First-principles data

## tetragonal As2 Ba1 Ir1 Ni1 (space group I-4m2)
MACE-MPA-0 (machine-learned potential) results
volume of the unit cell (10 atoms): 214.8 Å³
volume per atom: 21.48 Å³

## rhombohedral Nb8 Ta1 Zr3 (space group R3m)
r²SCAN results
unit cell volume (hexagonal axes): 709.5 Å³
number of atoms in the cell: 36